Within r2SCAN+rVV10, tetragonal AlAgGeSe₄ (space group I4̄, no. 82) is found to have a volume of 25 Å³ per atom.
C17H14O7 (space group P-1) was studied in r2SCAN+rVV10, where its volume equals 9 Å³ per atom.